Calculated properties

According to r2SCAN, IrSn4 in P3121 has a shear modulus of 48 GPa and a Young's modulus of 123 GPa.